Computed values

MPB, on r2SCAN with the gap of G₀W₀@r2SCAN run on zirconium orthosilicate (ZrSiO4) (I41/amd), gap: G0W0 finished: shortest wavelength with anomalous dispersion in a waveguide = 507 nm